DFT results

## cubic RhPS in P2$_1$3, No. 198
DFT-r2SCAN results
incompressibility: 173 GPa